When Ba2Au3Ga (Pmm2) is calculated with BEEF-vdW, the cell volume V (Z = 1) is 178.1 Å³.
When Sc2SnO4 (Pnma, no. 62) is calculated with B3LYP, the volume of the conventional unit cell (28 atoms) is 370.7 Å³.